With DFT-r2SCAN, we obtain for BaHfIr [P4/nmm] an E_hull of 99 meV atom⁻¹, a cohesion energy of 5.78 eV atom⁻¹, an electronic density of states at the Fermi level N(E_F) of 0.76 per eV per atom, a γ_bare of 5.37 mJ/(mol K²), a crystal density of 8.67 g/cm3 and a heat of formation with spin-orbit effects included of -0.597 eV atom⁻¹.